Calculated properties

Compound, Space group, System, Method, Remark, Result
Mg4P6N12Te, I-43m, at 600 kelvin, r2SCAN, -, lattice thermal conductivity κ_l in the absence of isotopic disorder 11 W/(m·K); isochoric volumetric heat capacity 2.69 MJ/(m³ K); heat-capacity-weighted mean anharmonic linewidth relative to frequency (%) 1.4; cubic-to-harmonic force ratio in percent at classical thermal displacements 16
La2RuTe, R-3m, -, HSE06, without LO-TO splitting, maximum zone-center phonon frequency (no LO-TO splitting) 151 1/cm
BiOS, I4/mmm, -, HSE06, -, electronic dielectric constant 8.11; index of refraction (n) 2.85; birefringence 0.160; electronic zero-frequency reflectivity R(0) 0.231; electronic polarisability 9.38 Å³ per formula unit
CsCr3F9, P6/mmm, -, r2SCAN+U, -, unscreened Drude plasma energy 1.90 eV; lowest of the three principal unscreened plasma energies 0.33 eV; lowest plasmon excitation energy 2.24 eV; above-plasmon transparency window width 5.37 eV; solar absorptance of an opaque sample 75 %; daylight transmittance of a 10 nm film 99 %
Ba2CaTe3, P-3m1, "La-for-Ca substitution, under the most favorable growth conditions for the defect", r2SCAN+rVV10 with HSE06 band edges, -, formation energy for E_F in the middle of the band gap -0.77 eV
K5CmO5, C2/m, -, r2SCAN, -, density of states effective mass for electrons 6.7 m0; effective density of states at the conduction band edge at 300 K 4.3e+20 cm^-3; energy distance to the next-lowest conduction band with the same spin orientation 0.14 eV; effective mass of a hole (m*_h) 1.2 m0; valence band DOS mass 7.9 m0; effective density of states in the valence band at 300 K 5.6e+20 cm^-3
Lu2Zr2O7, C2/m, -, r2SCAN, -, per-atom electron population of the occupied O(2p) states 4.9; DOS-weighted average of E − E_VBM over occupied O 2p states -1.73 eV
monoclinic Y2O3, C2/m, at 600 K, r2SCAN, -, cutoff frequency for 50% of the phonon heat transport 66 1/cm; cutoff frequency for 90% of the phonon heat transport 257 1/cm